Simulation summary

When EuGe₃O₉Ti [#188] is calculated with PBE+U, the volume of the conventional unit cell (Z = 2) is 409.6 Å³ and the volume per atom is 14.63 Å³. We ran r2SCAN meta-GGA on AuCa₄ [#221] and found that its unit cell volume (Z = 1) is 194.5 Å³. When Al₅As₃InP₂Sb [#25] is calculated with r2SCAN meta-GGA, the unit cell volume (12 atoms) is 286.3 Å³ and the volume per atom is 23.86 Å³. When Ba4Ag3AuAs2P2 [Imm2] is calculated with r2SCAN meta-GGA, the cell volume V is 646.5 Å³ and the number of atoms in the cell is 24. When RuV₅ [#65] is calculated with SevenNet-0 (machine-learned potential) (remark: doubtful: it relaxed to a cell whose proportions differ from the given one's by over 8%), the unit cell volume (12 atoms) is 161.4 Å³. We ran PBE+U on KCo2O3 [R-3m] and found that its cell volume V (hexagonal axes, Z = 6) is 526.7 Å³. When N₃NbTa₂ [#8] is calculated with MACE-MPA-0 (machine-learned potential), the unit-cell volume (Z = 2) is 130.9 Å³. We ran DFT (PBEsol) on hexagonal B₂Nb and found that its conventional cell volume is 27.28 Å³ and its number of atoms in the cell is 3. When Co₅Fe₄Ge₃O₁₆ [#5] is calculated with r2SCAN meta-GGA, the unit cell volume (Z = 2) is 580.7 Å³. When Ga₅Zn₂ [#15] is calculated with r2SCAN meta-GGA, the volume of the unit cell is 480.2 Å³ and the number of atoms in the cell is 28. When B₄EuFe₂Os₂ [#81] is calculated with DFT (PBE), the unit cell volume is 211.7 Å³ and the number of formula units Z is 2. We ran HSE06 hybrid DFT on F₆KTa [#148] and found that its cell volume (hexagonal axes) is 399.8 Å³, its number of atoms in the cell is 24 and its volume per atom is 16.66 Å³. We ran r2SCAN+rVV10 on Cr₂S₆V [#162] and found that its unit cell volume is 157.4 Å³ and its number of formula units Z is 1. We ran HSEsol on AlN and found that its cell volume V (4 atoms) is 41.00 Å³. We ran DFT (PBEsol) on GeSn [#194] and found that its conventional cell volume (4 atoms) is 93.43 Å³. We ran r2SCAN+rVV10 on Ge2Sb2Se7 [Pmmn] and found that its volume of the conventional unit cell is 610.7 Å³, its number of formula units Z is 2 and its volume per atom is 27.76 Å³. When AuLa₂Rh [#160] is calculated with LDA+SOC, the unit cell volume (hexagonal axes, 12 atoms) is 310.4 Å³ and the volume per atom is 25.87 Å³. We ran r2SCAN meta-GGA on CaSb₂ [#129] and found that its volume of the conventional unit cell is 186.1 Å³, its number of atoms in the cell is 6 and its volume per atom is 31.02 Å³. We ran PET-OMat-S (machine-learned potential) on MgO₃Ti [#160] and found that its cell volume V (hexagonal axes) is 181.5 Å³, its number of formula units Z is 3 and its volume per atom is 12.10 Å³. We ran r2SCAN+rVV10 on Ba6Pb2AsH [Fm-3m] and found that its cell volume is 1585 Å³ and its number of atoms in the cell is 40. When CsK2Br3 [Immm] is calculated with MACE-MPA-0 (machine-learned potential), the unit-cell volume is 503.6 Å³, the number of atoms in the cell is 12 and the volume per atom is 41.97 Å³. When AlMo₂ [#140] is calculated with HSE06 hybrid DFT, the unit-cell volume (Z = 4) is 181.1 Å³. When BiSbSe₅Sn₂ [#36] is calculated with r2SCAN-L, the unit-cell volume is 1097 Å³ and the number of formula units Z is 4. We ran DFT-LDA on Al₂GaP₃ [#44] and found that its unit cell volume (Z = 2) is 241.0 Å³. We ran DFT (PBEsol) on PbZnS2 [R3m] and found that its cell volume (hexagonal axes) is 279.4 Å³, its number of formula units Z is 3 and its volume per atom is 23.28 Å³. We ran r2SCAN+D3(BJ) on C₁₀H₉IN₂O [#2] and found that its conventional cell volume is 490.9 Å³ and its number of formula units Z is 2. We ran HSE06 hybrid DFT on AuKS₂ [#63] and found that its unit cell volume is 514.5 Å³, its number of formula units Z is 4 and its volume per atom is 32.16 Å³. We ran r2SCAN meta-GGA on PdRhZr₂ [#26] and found that its unit-cell volume (8 atoms) is 148.2 Å³ and its volume per atom is 18.53 Å³. We ran GAM on Ti2TaWAl8 [Pm] and found that its unit cell volume is 183.9 Å³ and its number of atoms in the cell is 12. We ran MACE-MPA-0 (machine-learned potential) on BGa₂InNP₃ [#1] and found that its cell volume (Z = 1) is 135.4 Å³. When GaInP₂ [#65] is calculated with r2SCAN meta-GGA, the cell volume is 1155 Å³, the number of atoms in the cell is 48 and the volume per atom is 24.06 Å³. We ran r2SCAN meta-GGA on Hf₄LaMo₂ [#143] and found that its unit-cell volume is 1702 Å³ and its number of atoms in the cell is 77.